Computed values

Q: What does DFT (r2SCAN) give for ZnCdSrF6 in Aea2, No. 41?
A: The magnetic moment per formula unit is 0.00 μB.

Task: estimate the DFT (PBEsol) result for Sc2TiCo2 in I4/mmm (remark: the magnetic order is undecided).
Answer: magnetic moment per formula unit 0.00 μB

Task: estimate the DFT (r2SCAN) result for Co2NiCu in P-6m2 (remark: another spin order may be lower).
Answer: magnetic moment per formula unit 4.34 μB

Task: estimate the DFT (r2SCAN) result for Na3CeF7 in Cm.
Answer: magnetic moment per formula unit 0.00 μB

Task: estimate the DFT (r2SCAN) result for Na4OI2 in I4/mmm.
Answer: magnetic moment per formula unit 0.00 μB

Q: What does DFT (r2SCAN) give for SnMgAg2Se4 in Pc, No. 7?
A: The magnetic moment per formula unit is 0.00 μB.

Task: estimate the DFT (PBEsol) result for Rh2LuLi in Fm-3m, No. 225.
Answer: magnetic moment per formula unit 0.00 μB

Task: estimate the DFT (r2SCAN) result for LuNiAs in Pnma.
Answer: magnetic moment per formula unit 0.00 μB

Q: What does DFT (r2SCAN) give for Ta2MnZn2O8 in C2/c, No. 15?
A: The magnetic moment per formula unit is 0.00 μB.

Task: estimate the DFT (r2SCAN) result for Ti2HfC in Cmmm, No. 65.
Answer: magnetic moment per formula unit 0.00 μB

Q: What does r²SCAN+rVV10 give for Rb10MoAs14O2S2I2 in P1?
A: The magnetic moment per formula unit is 0.00 μB.

Q: What does TM give for MnCrCaP2 in I-4m2, No. 119 (remark: other calculations of this phase find no net moment)?
A: The magnetic moment per formula unit is 3.33 μB.

Q: What does DFT (r2SCAN) give for Mn4NaAsS3 in P4mm, No. 99?
A: The magnetic moment per formula unit is 0.00 μB.

Task: estimate the DFT (r2SCAN) result for Al4Ni2CoNb in P4/mmm, No. 123 (remark: another spin order may be lower).
Answer: magnetic moment per formula unit 1.40 μB

Task: estimate the r²SCAN+rVV10 result for Pd2Mg4Sr in P42/mnm, No. 136.
Answer: magnetic moment per formula unit 0.00 μB

Q: What does rev-vdW-DF2 give for MnBiS3 in C2/m?
A: The magnetic moment per formula unit is 0.00 μB.

Q: What does r²SCAN+rVV10 give for BiSb3S6 in P21/m, No. 11?
A: The magnetic moment per formula unit is 0.00 μB.

Task: estimate the r²SCAN+U+rVV10 result for Ba4CaCu2O9C in Amm2, No. 38.
Answer: magnetic moment per formula unit 0.00 μB

Q: What does DFT (r2SCAN) give for Zn14Co3Gd2 in R-3m, No. 166?
A: The magnetic moment per formula unit is 0.00 μB.

Task: estimate the DFT (r2SCAN) result for WNa4Se4S in P212121, No. 19.
Answer: magnetic moment per formula unit 0.00 μB

Task: estimate the DFT (r2SCAN) result for delafossite RhCuO2.
Answer: magnetic moment per formula unit 0.00 μB

Q: What does r²SCAN+rVV10 give for TlRhO4H2 in Pm, No. 6?
A: The magnetic moment per formula unit is 0.00 μB.

Q: What does revTPSS give for CrRbSe2 in R3m, No. 160?
A: The magnetic moment per formula unit is 3.0 μB.

Q: What does r²SCAN+rVV10 give for TaTi4HgF4 in Cm, No. 8?
A: The magnetic moment per formula unit is 0.00 μB.